DFT results

* Sc2Zn2Ga in Cmmm: r²SCAN ε2^inter(3 eV) 11, ε2^inter(5 eV) 9.3
* Pd5PtIn6 in Cmmm: r²SCAN ε2^inter(3 eV) 9.0, ε2^inter(5 eV) 7.1
* Zr2MnRh in Fm-3m: r²SCAN ε2^inter(3 eV) 10, ε2^inter(5 eV) 12
* LaIr5Si2 in Immm: r²SCAN ε2^inter(3 eV) 14, ε2^inter(5 eV) 8.0
* Sc3Zr3RhTe2 in P-62m: r²SCAN ε2^inter(0.5 eV) 62, ε2^inter(0.75 eV) 40, ε2^inter(1 eV) 37, ε2^inter(1.25 eV) 33, ε2^inter(1.5 eV) 23, ε2^inter(2 eV) 15
* Y2Pd3AuSi4 in P-4m2: r²SCAN ε2^inter(3 eV) 11, ε2^inter(5 eV) 7.4
* La3PbC in Pm-3m: r²SCAN ε2^inter(3 eV) 15, ε2^inter(5 eV) 8.6
* UBC in Cmcm: r²SCAN ε2^inter(0.5 eV) 40, ε2^inter(0.75 eV) 31, ε2^inter(1 eV) 30, ε2^inter(1.25 eV) 32, ε2^inter(1.5 eV) 30, ε2^inter(2 eV) 20
* Zr2Ti3Ir in R-3m: r²SCAN ε2^inter(3 eV) 19, ε2^inter(5 eV) 11
* LaRh2AsP in P4/nmm: r²SCAN ε2^inter(3 eV) 11, ε2^inter(5 eV) 9.6
* Hf2Pd2Cu2InAl in P-4m2: r²SCAN ε2^inter(3 eV) 11, ε2^inter(5 eV) 13
* Ba2PtO4 in I4/mmm: r²SCAN ε2^inter(0.5 eV) 0.08, ε2^inter(0.75 eV) 0.57, ε2^inter(1 eV) 0.69, ε2^inter(1.25 eV) 1.0, ε2^inter(1.5 eV) 1.9, ε2^inter(2 eV) 5.1
* Y3Al4Ge2 in C2/m: r²SCAN ε2^inter(3 eV) 14, ε2^inter(5 eV) 8.0
* Hf4ZrIn in C2/m: r²SCAN ε2^inter(3 eV) 14, ε2^inter(5 eV) 7.3
* Y8CSe3S4 in R-3m: r²SCAN ε2^inter(0.5 eV) 42, ε2^inter(0.75 eV) 31, ε2^inter(1 eV) 25, ε2^inter(1.25 eV) 14, ε2^inter(1.5 eV) 7.2, ε2^inter(2 eV) 3.9
* BaNiSb2 in Fmm2: r2SCAN+rVV10 ε2^inter(0.5 eV) 44, ε2^inter(0.75 eV) 30, ε2^inter(1 eV) 16, ε2^inter(1.25 eV) 13, ε2^inter(1.5 eV) 16, ε2^inter(2 eV) 12
* La2RhGe in Amm2: r²SCAN ε2^inter(3 eV) 13, ε2^inter(5 eV) 8.4
* Sc2HfAs3 in I4/mmm: r²SCAN ε2^inter(3 eV) 12, ε2^inter(5 eV) 11
* La4Au2In5 in P2/m: r²SCAN ε2^inter(0.5 eV) 73, ε2^inter(0.75 eV) 52, ε2^inter(1 eV) 34, ε2^inter(1.25 eV) 28, ε2^inter(1.5 eV) 24, ε2^inter(2 eV) 17
* Au2TiAl in Fm-3m: r²SCAN ε2^inter(0.5 eV) 23, ε2^inter(0.75 eV) 28, ε2^inter(1 eV) 28, ε2^inter(1.25 eV) 26, ε2^inter(1.5 eV) 16, ε2^inter(2 eV) 12
* V6NiIr in Pm-3: r²SCAN ε2^inter(0.5 eV) 106, ε2^inter(0.75 eV) 79, ε2^inter(1 eV) 63, ε2^inter(1.25 eV) 63, ε2^inter(1.5 eV) 56, ε2^inter(2 eV) 36
* CaPtAl3 in Pnma: r²SCAN ε2^inter(0.5 eV) 45, ε2^inter(0.75 eV) 55, ε2^inter(1 eV) 41, ε2^inter(1.25 eV) 28, ε2^inter(1.5 eV) 22, ε2^inter(2 eV) 18
* Fe2CoSi in Immm: r²SCAN ε2^inter(0.5 eV) 44, ε2^inter(0.75 eV) 27, ε2^inter(1 eV) 24, ε2^inter(1.25 eV) 21, ε2^inter(1.5 eV) 19, ε2^inter(2 eV) 17
* Ta4AlB10 in P6/mmm: r²SCAN ε2^inter(3 eV) 13, ε2^inter(5 eV) 9.0
* Hf5Ge3N in P63/mcm: r²SCAN ε2^inter(0.5 eV) 45, ε2^inter(0.75 eV) 34, ε2^inter(1 eV) 24, ε2^inter(1.25 eV) 20, ε2^inter(1.5 eV) 16, ε2^inter(2 eV) 16
* CaY4In5 in P4/mmm: r²SCAN ε2^inter(0.5 eV) 34, ε2^inter(0.75 eV) 29, ε2^inter(1 eV) 31, ε2^inter(1.25 eV) 37, ε2^inter(1.5 eV) 31, ε2^inter(2 eV) 24
* CaMgZnGa2 in I-4m2: r²SCAN ε2^inter(0.5 eV) 27, ε2^inter(0.75 eV) 21, ε2^inter(1 eV) 15, ε2^inter(1.25 eV) 14, ε2^inter(1.5 eV) 14, ε2^inter(2 eV) 24
* L12 Mn3Rh in Pm-3m: r²SCAN ε2^inter(3 eV) 16, ε2^inter(5 eV) 8.9